Computed values

Ti3GaO (Pm-3m, No. 221), gap: HSE06; PBEsol, with independent particles; thickness for an optical density of 3 at 193 nm: 47 nm; film's refractive index n at 193 nm: 0.72; film's extinction coefficient k at 193 nm: 2.41
Sc3TaN4 (P63/mmc, No. 194), gap: HSE06; r²SCAN, with independent particles; thickness for an optical density of 3 at 193 nm: 67 nm; film's refractive index n at 193 nm: 2.53; film's extinction coefficient k at 193 nm: 1.54